DFT results

crystal, symmetry, method, result
RaPt2S4, "P21/m, monoclinic", r2SCAN, minimum S–S interatomic distance 2.09 Å; minimum platinum–sulfur bond distance d_min 2.33 Å; minimum radium–sulfur bond distance d_min 3.28 Å
Ag4P2S7, C2/c, r2SCAN, minimum phosphorus–sulfur bond distance d_min 2.01 Å; minimum silver–sulfur bond distance d_min 2.54 Å